Computed values

TiNbRu (space group I4mm)
functional: HSE06
unit cell volume (6 atoms): 93.54 Å³
volume per atom: 15.59 Å³

Sr2Mn2O4Se (space group Pnma, no. 62)
functional: r2SCAN
unit cell volume (Z = 4): 613.4 Å³

cubic BaSnO3 (space group Pm-3m)
functional: CHGNet 0.3.0 (machine-learned potential)
cell volume V: 73.44 Å³
number of formula units Z: 1

ordered ZnS0.25Se0.5Te0.25 (space group P3m1, no. 156)
functional: PBE
unit cell volume (8 atoms): 192.8 Å³

NbMo (space group Amm2, no. 38)
functional: r2SCAN+rVV10+SOC
unit cell volume (Z = 8): 264.4 Å³

BaSr2Pb3Se4S2 (space group C2, no. 5)
functional: PBEsol
volume of the unit cell (Z = 2): 699.0 Å³

FrKSe5 (space group Cm)
functional: r2SCAN+rVV10
cell volume V: 450.8 Å³
number of atoms in the cell: 14

1T-SnSe2
functional: r2SCAN+rVV10
cell volume V (3 atoms): 78.98 Å³
volume per atom: 26.33 Å³

Ga3AlSbP3 (space group Pm, no. 6)
functional: HISS
unit cell volume: 175.8 Å³
number of formula units Z: 1
volume per atom: 21.97 Å³

Nd2MgMo2O10 (space group P2_1/c, no. 14)
functional: r2SCAN+rVV10
unit cell volume: 372.6 Å³
number of atoms in the cell: 30

CaMgAgAu4 (space group I-4m2, no. 119)
functional: HSE12s
unit cell volume: 277.5 Å³
number of atoms in the cell: 14

ScInGe2O7 (space group C2, no. 5)
functional: MACE-MPA-0 (machine-learned potential)
volume of the conventional unit cell: 289.8 Å³
number of formula units Z: 2

Sn4PbGeS2Te4 (space group Cm, no. 8)
functional: SOGGA
unit-cell volume: 660.7 Å³
number of formula units Z: 2

Sr2YCo13B2 (space group P6/mmm)
functional: PBE
conventional cell volume (18 atoms): 241.7 Å³

Ge2Sn3C3 (space group Pm, no. 6)
functional: r2SCAN
cell volume: 143.1 Å³
number of atoms in the cell: 8

Na4Br3F (space group Pm-3m, no. 221)
functional: PBEsol
unit-cell volume (8 atoms): 188.5 Å³

BiCr7O12 (space group C2/m, no. 12)
functional: PBE+U
unit cell volume (Z = 2): 424.4 Å³

La2InSbTe6 (space group Cm, no. 8)
functional: vdW-DF3-opt2
cell volume (20 atoms): 726.5 Å³

ZrCoBi (space group F-43m)
functional: AM05
conventional cell volume (Z = 4): 230.4 Å³

InAlPSb (space group Pmm2, no. 25)
functional: LDA
cell volume: 105.9 Å³
number of formula units Z: 1

InSb2Se3 (space group P-3m1, no. 164)
functional: r2SCAN+rVV10
volume of the conventional unit cell (Z = 2): 330.1 Å³

ordered GaTe0.5Se0.5 (space group P3m1, no. 156)
functional: r2SCAN+D3(BJ)
unit cell volume: 218.5 Å³
number of atoms in the cell: 8

ordered Al0.5In0.5VO4 (space group C2/m, no. 12)
functional: PET-OMAD-S+D3(BJ) (machine-learned potential)
cell volume: 285.0 Å³
number of atoms in the cell: 24
volume per atom: 11.87 Å³

CaZrP2 (space group R-3m)
functional: r2SCAN
unit cell volume (hexagonal axes, Z = 3): 255.6 Å³

Fe3InSn2 (space group P6/mmm, no. 191)
functional: r2SCAN
conventional cell volume (Z = 1): 108.7 Å³

NiSn8 (space group P-62m, no. 189)
functional: PET-OMat-S (machine-learned potential)
unit cell volume (9 atoms): 234.2 Å³

Sr3Ag3In8 (space group Immm)
functional: r2SCAN
volume of the conventional unit cell (28 atoms): 723.8 Å³

V4Cr3Al (space group P4/mmm, no. 123)
functional: r2SCAN
volume of the conventional unit cell (Z = 1): 104.2 Å³

LiSr7GdMg7O16 (space group Pm, no. 6)
functional: r2SCAN
conventional cell volume (32 atoms): 417.6 Å³

Ca2RuNbO6 (space group P2_1/m, no. 11)
functional: r2SCAN
cell volume (20 atoms): 235.6 Å³

CsPt4Al4 (space group I422, no. 97)
functional: r2SCAN
unit cell volume: 359.1 Å³
number of atoms in the cell: 18
volume per atom: 19.95 Å³

Ni3PdPt4Ga4 (space group Cm, no. 8)
functional: r2SCAN
volume of the conventional unit cell (24 atoms): 330.0 Å³
volume per atom: 13.75 Å³